When Zn18InZr20N40 in P1 is calculated with r²SCAN, the unit cell volume is 989.1 Å³ and the number of atoms in the cell is 79.

We ran r2SCANh on zinc-blende AgI and found that its volume of the conventional unit cell (Z = 4) is 286.1 Å³.

When MnMo5 in Cmmm, No. 65 is calculated with PBEsol (remark: not the ground state), the cell volume is 175.7 Å³ and the number of atoms in the cell is 12.

We ran PBEsol on zinc-blende ZnO and found that its unit cell volume is 94.76 Å³ and its number of formula units Z is 4.

We ran r²SCAN on hexagonal-diamond Ge and found that its unit-cell volume is 91.44 Å³ and its number of atoms in the cell is 4.

When Mn4P3 in C2/m is calculated with r²SCAN (remark: doubtful), the cell volume V is 368.1 Å³ and the number of formula units Z is 4.

We ran PBE on Nb in Im-3m and found that its unit cell volume (2 atoms) is 36.39 Å³.

We ran PET-OMAD-S+D3(BJ) (machine-learned potential) on ScAsS4 in P-1, No. 2 and found that its unit cell volume is 245.7 Å³ and its number of atoms in the cell is 12.

When delta-TiH2 is calculated with LDA, the unit cell volume is 81.85 Å³ and the number of formula units Z is 4.

We ran WC on beta-HgS in F-43m and found that its volume of the unit cell is 200.7 Å³ and its number of atoms in the cell is 8.

We ran MACE-MPA-0 (machine-learned potential) on InAl3N4 in C2/m, No. 12 (remark: doubtful: it relaxed to a cell whose proportions differ from the given one's by over 8%) and found that its volume of the unit cell is 375.6 Å³ and its number of formula units Z is 4.

When BaAgAs in P63/mmc, No. 194 is calculated with PET-OMAD-S (machine-learned potential), the volume of the conventional unit cell is 161.4 Å³, the number of formula units Z is 2 and the volume per atom is 26.90 Å³.